First-principles data

| compound | space group | method | result |
|---|---|---|---|
| Sc₄As₃Se | Pm3̄m | PET-OMAD-S (machine-learned potential) | volume of the unit cell (Z = 1) 158.0 Å³; volume per atom 19.76 Å³ |
| Ga5AlN6 | P3m1 | r2SCAN | volume of the unit cell 134.6 Å³; number of formula units Z 1; volume per atom 11.21 Å³ |
| AgGdO₂ | R3̄m | HSE12s | volume of the unit cell (hexagonal axes) 207.0 Å³; number of atoms in the cell 12; volume per atom 17.25 Å³ |
| AlBeFe | C2 | r2SCAN | volume of the unit cell 133.8 Å³; number of formula units Z 4; volume per atom 11.15 Å³ |